Compound	Space group	Case	Method	Remark	Result
ZnPtRhSr₂	Imm2	-	r²SCAN	-	incompressibility 70 GPa
Na2BaPbBr6	R3	-	r2SCAN shifted to the HSE06 gap with spin–orbit coupling	-	energy at which direct absorption first reaches 1 per micrometre 4.01 eV; calculated blueshift of the absorption onset from the bandgap 0.06 eV; energy at which direct absorption first reaches 10 per micrometre 4.01 eV; direct contribution to the absorption coefficient at 589 nm 0.00 per μm; photovoltaic efficiency limit of a 0.5 μm film from direct optical transitions 0.0 %
Mn₃Sr₄Ge₃O₁₅	P6₃/m	-	r2SCAN+U	-	reflectivity for light of wavelength 450 nm 13 %; reflectivity for light of wavelength 550 nm 11 %; reflectivity for light of wavelength 633 nm 11 %; reflectivity for light of wavelength 650 nm 11 %
ordered Na₀.₅Li₀.₅O	P6̄m2	-	GGA-PBEsol	-	lattice parameter along the a axis 3.555 Å; lattice constant c 4.036 Å; mass per unit volume 2.328 g/cm³; ⟨dNN⟩ 1.930 Å; mean Li–neighbor distance (6 nearest neighbors) 2.396 Å; mean Na–neighbor distance (6 nearest neighbors) 2.196 Å
Sm₂BaO₄	Pnma	-	r²SCAN	-	volume 16.6 Å³ per atom
CaFe₄P₄O₁₆	P1̄	-	r2SCAN+U	-	mean Bader charge on calcium atoms 1.65 e; mean Bader charge on iron atoms 1.76 e; mean Bader charge on phosphorus atoms 3.89 e; mean Bader charge on oxygen atoms -1.52 e
In₃NAs₂	P3m1	at a pressure of 1 GPa	DFT-LDA	-	electronic density of states near the Fermi level (within about 0.4 eV) 0.125 states/eV per atom
Rh₂Ca₃As₄	C2/m	-	r²SCAN	-	second-order elastic constant C11 92.0 GPa; second-order elastic constant C12 60.0 GPa; second-order elastic constant C13 37.0 GPa; second-order elastic constant C22 146 GPa; second-order elastic constant C23 23.5 GPa; second-order elastic constant C33 112 GPa
LuHI₂	P6₃/mmc	under uniaxial strain of +0.8% in the [112̄0] direction	PET-MAD-S 1.6+D3(BJ) (machine-learned potential)	-	strain energy per atom 0.504 meV atom⁻¹; σ_uniaxial (tensile > 0) 0.756 GPa
AlRhTiMg	F4̄3m	-	GGA-PBEsol	-	lowest Γ-point phonon frequency excluding acoustic modes (imaginary reported as negative) 180.2 cm-1; average ε∞ 23.63; κl,avg (300 K) 10.92 W/mK; average lattice thermal conductivity of the isotopically pure crystal at 300 K 11.06 W/mK; long-wavelength refractive index n∞ averaged over polarisation directions 4.861; birefringence (ne − no) 0.000
Ag₂BaSiTe₃Se	Cm	-	r2SCAN+rVV10	-	energy separation between the two highest valence bands 1.24 eV
Zn₂MoO₇Te	P2₁	-	r²SCAN	-	Fröhlich α (electrons) 4.37; electron-polaron binding energy Eb 216 meV; mean LO phonon frequency ωLO 46 meV
KMgInCl4	P21/m	-	r2SCAN+rVV10	-	formation energy from the elements -1.84 eV atom⁻¹
KSbBr4	C2/c	-	r2SCAN+rVV10	-	electron m* at 4° relative to [101̄] 1.1 m_e; me* along b 1.8 m_e; electron m* at 8° relative to [101] 6.8 m_e
ZnP	Pbca	-	r2SCAN with spin–orbit coupling	The undoped crystal's own electrons and holes change the coefficient by 10 μV/K or more up to 10¹⁸ per cm³ at 900 K, and the second set's often at heavier doping and lower temperature too. Those values hang on the gap, and on giving electrons and holes the same relaxation time. r2SCAN usually makes a gap too narrow. HSE06 gives these bands a gap of 1.41 eV	intrinsic carrier concentration ni at T = 600 K 2.7e+15 per cm³; intrinsic carrier concentration ni at T = 900 K 1.6e+17 per cm³
Cs2HI	R-3m	-	r2SCAN+rVV10	-	valence-band hole effective mass within the ab plane 6.1 m_e; effective hole mass along the crystallographic c axis 9.1 m_e
Ce₂(C₃H₂O₆)₃·6H₂O	R32	-	r2SCAN+rVV10	-	closest H–O contact distance 0.97 Å; closest C–O contact distance 1.25 Å; closest Ce–O contact distance 2.44 Å
In₂Rh₂Mg	Imma	-	r²SCAN	-	real part of the dielectric constant at a wavelength of 633 nm -4.4; imaginary permittivity ε″ at 633 nm 11
InTlTi₆N₂	P4/mmm	(1+1) SL	r²SCAN	-	calculated bandgap energy 0.00 eV
CoCr₂O₄ (100) (Fd3̄m) on top of GaAs (100) (F4̄3m)	-	-	r2SCAN+rVV10	-	minimum distance across the interface d_min 1.89 Å; interface dipole potential step ΔV 0.265 eV
AuPdHf₂	Fm3̄m	-	HSE	-	calculated bandgap energy 0.00 eV
MoAmO₄Br	P1̄	-	r²SCAN	-	closest Mo–O contact distance 1.75 Å; closest Am–O contact distance 2.34 Å; closest Am–Br contact distance 2.94 Å
CrNH₃F₃	Aem2	-	r2SCAN+U+rVV10	-	distance to the convex hull 0.0 meV atom⁻¹; mass per unit volume 2.93 g/cm³
Au₅Li	Cmmm	-	r²SCAN	-	interband ε2 at 3 eV 7.8; interband ε2 at 5 eV 4.8
Al3NP2	P3m1	neutral N vacancy (4-fold site), 36-atom cell, from the pure elements	MS0	-	defect formation enthalpy ΔHf 3.22 eV
Ga₂Pd₈Fe	C2/m	-	r²SCAN	-	volume 14.6 Å³ per atom
Al₅InP₂As₄	P1	neutral Al_As center (site 1 of 4), 24-atom simulation cell, with respect to the elemental phases	r²SCAN	-	defect formation enthalpy ΔHf 4.01 eV
Al₉CoMoNb	P312	Zn_Al center (site 3 of 4), 1 out of 27	SevenNet-l3i5 (machine-learned potential)	-	substitution energy 0.36 eV
NbCuO₃	P2₁/c	-	r2SCAN with spin–orbit coupling	The undoped crystal's own electrons and holes change the coefficient by 10 μV/K or more up to 10¹⁸ per cm³ at 600 K and up to 10²⁰ at 900 K, and the second set's often at heavier doping and lower temperature too. Those values, of which some even have their sign reversed, hang on the gap, and on giving electrons and holes the same relaxation time. r2SCAN usually makes a gap too narrow. HSE06 gives these bands a gap of 1.80 eV	undoped Seebeck coefficient along the best-conducting direction at 600 K -375 μV/K; undoped Seebeck coefficient along the best-conducting direction at 900 K -490 μV/K; Seebeck coeff. (intrinsic, 2nd most conductive direction, 600 K) -623 μV/K; Seebeck coeff. (intrinsic, 2nd most conductive direction, 900 K) -345 μV/K; intrinsic Seebeck coefficient along the least conductive principal axis at 600 K -508 μV/K; intrinsic Seebeck coefficient along the least conductive principal axis at 900 K -468 μV/K
Sr2CdSbP	Cmc21	-	r2SCAN+rVV10	-	P 3p PDOS per atom integrated over occupied states 4.8; phosphorus 3p band centre (filled states only, valence band top at zero) -1.91 eV
ZrPt₃ contact to 6H-SiC (0001)	-	-	r²SCAN	-	interfacial energy 1.29 J m⁻²
Rh₂NdB₂C	I4/mmm	-	r²SCAN	-	electric field gradient Vzz at Rh 12.7 ×10²¹ V/m²; Rh quadrupolar asymmetry parameter ηQ 0.00; electric field gradient Vzz at B -1.49 ×10²¹ V/m²; B quadrupolar asymmetry parameter ηQ 0.00; unsigned quadrupole coupling constant (QCC) of B 1.46 MHz; highest nuclear quadrupole resonance frequency of boron 0.731 MHz